Calculated properties

When CdEr₃N [Pm3̄m] is calculated with r2SCAN meta-GGA, the density of states within about 0.2 eV of the Fermi level is 1.591 states/eV per atom, the spin polarisation near the Fermi level is -80.00 % and the largest spin moment on one atom is 2.885 μB. When NbRh₂Al [P4/mmm] (using the MoRh₂Al cell parameters) is calculated with HSE06 hybrid DFT, the density of states within about 0.2 eV of the Fermi level is 0.391 states/eV per atom and the mean Fermi velocity is 7.678 10⁵ m/s. When Ti2W2C3 [Imm2] is calculated with r2SCAN meta-GGA, the density of states within about 0.2 eV of the Fermi level is 0.384 states/eV per atom. We ran r2SCAN meta-GGA on LaMn₂ [Fd3̄m] (using the LaAl₂ cell parameters) and found that its density of states within about 0.2 eV of the Fermi level is 1.356 states/eV per atom, its spin polarisation near the Fermi level is -39.66 %, its elastic constant C11 is 23.42 GPa, its elastic constant C12 is -4.79 GPa, its elastic constant C44 is -10.24 GPa and its largest spin moment on one atom is 3.914 μB. When ordered TaTiGe₀.₅Si₀.₅ [P4mm] is calculated with HSEsol, the density of states within about 0.2 eV of the Fermi level is 0.405 states/eV per atom. When Mo₃In [Pm3̄n] is calculated with HSE06 hybrid DFT, the density of states within about 0.2 eV of the Fermi level is 0.407 states/eV per atom, the shear modulus (Hill average) is 102.9 GPa, the Young's modulus (Hill average) is 269.4 GPa, the elastic constant C11 is 425.7 GPa, the elastic constant C12 is 139.8 GPa and the elastic constant C44 is 82.36 GPa. We ran DFT (PBEsol) on the (110) surface of Sr2MgZn [P4/mmm] (11.0 Å film) (remark: doubtful) and found that its density of states within about 0.2 eV of the Fermi level is 0.959 states/eV per atom. We ran rMS-RPBEl on AgSn₂Te₃ [Immm] and found that its density of states within about 0.2 eV of the Fermi level is 0.380 states/eV per atom. When Zr₃HfCN₃ [P4/mmm] is calculated with r2SCAN meta-GGA, the density of states within about 0.2 eV of the Fermi level is 0.278 states/eV per atom. When the Nb₅IrRh₄(101) surface [P4/mmm] (film thickness 5.6 Å) is calculated with HISS, the density of states within about 0.2 eV of the Fermi level is 0.550 states/eV per atom. We ran r2SCAN meta-GGA on Ti₂CoH₂ [I4/mmm] and found that its density of states within about 0.2 eV of the Fermi level is 0.516 states/eV per atom, its spin polarisation near the Fermi level is 56.77 % and its largest spin moment on one atom is 1.391 μB. When Ba₂As [I4/mmm] (-1.5% isotropic strain within the (100) plane) is calculated with HSE03, the density of states within about 0.2 eV of the Fermi level is 0.444 states/eV per atom, the energy relative to the unstrained cell is 4.076 meV/atom and the mean in-plane stress, positive in tension is -1.109 GPa. We ran DFT-LDA on Ti4GaSi [I422] and found that its density of states within about 0.2 eV of the Fermi level is 0.865 states/eV per atom. When MgWRu₂ [P4/mmm] is calculated with r2SCAN meta-GGA, the density of states within about 0.2 eV of the Fermi level is 0.343 states/eV per atom, the mean Fermi velocity is 4.314 10⁵ m/s, the Drude plasma energy (mean over directions) is 3.886 eV, the Drude plasma energy (in the basal plane) is 4.492 eV, the Drude plasma energy (along c) is 2.229 eV and the resistivity times mean free path, ρλ (mean over directions) is 19.07 10⁻¹⁶ Ω m². We ran TASK on Hf₂VSn [P4/mmm] and found that its density of states within about 0.2 eV of the Fermi level is 0.674 states/eV per atom and its mean Fermi velocity is 3.626 10⁵ m/s. We ran HSE06 hybrid DFT on CaPtAl₂ [R3m] and found that its density of states within about 0.2 eV of the Fermi level is 0.333 states/eV per atom and its mean Fermi velocity is 8.376 10⁵ m/s. We ran OFR2 on W₄Ni [I4/m] (-3% isotropic strain within the (001) plane) and found that its density of states within about 0.2 eV of the Fermi level is 0.782 states/eV per atom. When Cu₆Zn₂N [Fm3̄m] is calculated with r2SCAN+rVV10, the density of states within about 0.2 eV of the Fermi level is 0.362 states/eV per atom. When LaTiPd2Zn [I-4m2] is calculated with DFT (PBEsol), the density of states within about 0.2 eV of the Fermi level is 1.186 states/eV per atom. When Sr₄NiAu [P4/mmm] is calculated with DFT (PBEsol), the density of states within about 0.2 eV of the Fermi level is 0.635 states/eV per atom, the elastic constant C11 is 36.88 GPa, the elastic constant C12 is 32.13 GPa, the elastic constant C13 is 8.91 GPa, the elastic constant C33 is 61.82 GPa and the elastic constant C44 is -0.02 GPa. We ran DFT (PBEsol) on La₂ZnSn [Pmm2] (remark: doubtful: two programs disagree under PBEsol) and found that its density of states within about 0.2 eV of the Fermi level is 0.642 states/eV per atom. We ran BEEF-vdW on ReB₂ [R3̄m] and found that its density of states within about 0.2 eV of the Fermi level is 0.300 states/eV per atom. When YPd₅Al₂ [I4/mmm] (at p = 10 GPa) is calculated with BEEF-vdW, the density of states within about 0.2 eV of the Fermi level is 0.275 states/eV per atom. When TmCuGe [P6₃mc] (+2.4% strain applied along the [112̄0] axis) is calculated with GAM, the density of states within about 0.2 eV of the Fermi level is 5.549 states/eV per atom, the spin polarisation near the Fermi level is -89.33 % and the largest spin moment on one atom is 1.246 μB. When BaLaTi₂O₆ [P4/mmm] (at p = 15 GPa) is calculated with SCAN, the density of states within about 0.2 eV of the Fermi level is 0.246 states/eV per atom. We ran r2SCAN+rVV10 on ordered Hf₀.₅Zr₀.₅SeTe [C2/m] (-1.6% isotropic strain within the (100) plane) and found that its density of states within about 0.2 eV of the Fermi level is 0.125 states/eV per atom, its energy relative to the unstrained cell is 5.116 meV/atom and its mean in-plane stress, positive in tension is -1.783 GPa. We ran HSE06 hybrid DFT on the MgInAl(100) surface [P4/nmm] (film thickness 10.8 Å) and found that its density of states within about 0.2 eV of the Fermi level is 0.453 states/eV per atom. We ran r2SCAN meta-GGA on the Fe₂PtNi(112̄0) surface [R3̄m] (film thickness 3.9 Å) and found that its density of states within about 0.2 eV of the Fermi level is 0.748 states/eV per atom, its spin polarisation near the Fermi level is -52.28 % and its largest spin moment on one atom is 3.226 μB. When BaAgCuSi [R3m] is calculated with DFT (PBEsol), the density of states within about 0.2 eV of the Fermi level is 0.431 states/eV per atom, the mean Fermi velocity is 5.814 10⁵ m/s, the shear modulus (Hill average) is 25.24 GPa, the Young's modulus (Hill average) is 66.03 GPa, the elastic constant C11 is 115.7 GPa and the elastic constant C12 is 42.11 GPa. We ran HISS on the Cu₇GaAl₄(001) surface [P1̄] (film thickness 12.6 Å) and found that its density of states within about 0.2 eV of the Fermi level is 0.246 states/eV per atom. When the La₂BiS(112̄0) surface [R3̄m] (film thickness 10.9 Å) is calculated with DFT-LDA, the density of states within about 0.2 eV of the Fermi level is 0.498 states/eV per atom. When the MgTi₄InN₂(112̄0) surface [P6̄m2] (film thickness 7.6 Å) is calculated with DFT (PBEsol), the density of states within about 0.2 eV of the Fermi level is 0.779 states/eV per atom.